Simulation summary

DFT (r2SCAN) gives hcp Au in #194 a volume of the unit cell (2 atoms) of 35.28 Å³. BLYP predicts that AlB2-type VB2 in P6/mmm has a cell volume V (3 atoms) of 24.69 Å³. DFT (r2SCAN) gives ordered In0.75Ga0.25As in #215 a volume of the conventional unit cell (8 atoms) of 215.6 Å³. MACE-MPA-0 (machine-learned potential) gives Cs2K2AuCl3 in #123 a unit cell volume (Z = 1) of 320.3 Å³.